Calculated properties

[PBEsol] CrIr3Ru2 (Amm2): unit cell volume (12 atoms) = 160.2 Å³
[r2SCAN] Li2Ca6Sc4O11 (R-3m): unit cell volume (hexagonal axes, 69 atoms) = 903.9 Å³
[PBEsol] Na6AsPS8 (Pm): unit cell volume (Z = 1) = 420.4 Å³
[PBEsol] copper(II) hexafluorosilicate (P-31c): unit cell volume (16 atoms) = 169.9 Å³
[SG4] CuCoNiSn2 (P3m1): unit cell volume (Z = 1) = 77.10 Å³
[HSE06+D3] germanium disulfide (P21/c): unit cell volume (12 atoms) = 306.6 Å³
[LDA] BiSbAsPO8 (Pm): unit cell volume (Z = 1) = 162.7 Å³, volume per atom = 13.56 Å³
[PBE] TmCo2C (P6222): unit cell volume = 148.2 Å³, number of formula units Z = 3
[r2SCAN] Sc6Pb2S (P-3m1): unit cell volume = 203.3 Å³, number of formula units Z = 1
[r2SCAN] platinum silicide (I4/mmm): unit cell volume = 157.9 Å³, number of formula units Z = 4, volume per atom = 19.74 Å³
[PBE] BaMnPBi (I4/mmm) (remark: not the ground state): unit cell volume (16 atoms) = 445.4 Å³, volume per atom = 27.83 Å³
[r2SCAN+rVV10] TiSnWO7 (P21/c): unit cell volume = 457.6 Å³, number of atoms in the cell = 40, volume per atom = 11.44 Å³
[r2SCAN] MgAg2 (I4/mmm): unit cell volume = 106.1 Å³, number of formula units Z = 2, volume per atom = 17.68 Å³
[r2SCAN] ZnHg4Se2Te3 (I-4m2): unit cell volume = 634.9 Å³, number of formula units Z = 2, volume per atom = 31.75 Å³
[PBEsol] Sr2AlGa3S4Se4 (Pm): unit cell volume = 343.9 Å³, number of formula units Z = 1
[LDA] lanthanum niobate (Cmc21): unit cell volume = 318.7 Å³, number of formula units Z = 4
[r2SCAN] rock-salt yttrium arsenide: unit cell volume = 197.6 Å³, number of formula units Z = 4
[r2SCAN] Mg2ZnP2 (P3m1): unit cell volume (5 atoms) = 91.45 Å³
[r2SCAN] Hf3ZrO (Cm): unit cell volume (Z = 4) = 371.6 Å³
[PBEsol] rutile-type tantalum dioxide: unit cell volume (Z = 2) = 69.96 Å³
[r2SCAN] LaBi3Al4O12 (Im-3m): unit cell volume (40 atoms) = 426.5 Å³, volume per atom = 10.66 Å³
[r2SCAN+rVV10] LaYO2Te (I4mm): unit cell volume = 205.2 Å³, number of formula units Z = 2
[r2SCAN] VW2MoSi8 (Cmmm): unit cell volume = 316.5 Å³, number of atoms in the cell = 24
[r2SCAN+rVV10] CoBr2 (Pna21): unit cell volume = 337.7 Å³, number of atoms in the cell = 12
[PBE+D3(BJ)] HfSeTe (P3m1): unit cell volume (3 atoms) = 79.25 Å³, volume per atom = 26.42 Å³
[SCAN] Zn3Al5 (Cmmm): unit cell volume = 246.2 Å³, number of atoms in the cell = 16
[r2SCAN] LaAu5 (P6/mmm): unit cell volume (Z = 1) = 126.6 Å³, volume per atom = 21.10 Å³
[r2SCAN] La2Al3Ge (Pmm2): unit cell volume (Z = 1) = 147.8 Å³
[HISS] Fe2Al3Sn (Fd-3m): unit cell volume = 1364 Å³, number of formula units Z = 16, volume per atom = 14.21 Å³
[PET-OMat-S (machine-learned potential)] CsRbCd2P2 (C2/m): unit cell volume = 389.5 Å³, number of atoms in the cell = 12
[r2SCAN+rVV10] BaYAuTe3 (Cmcm): unit cell volume (Z = 4) = 758.4 Å³
[r2SCAN+rVV10] BaPdAs2 (Cmcm): unit cell volume (16 atoms) = 418.7 Å³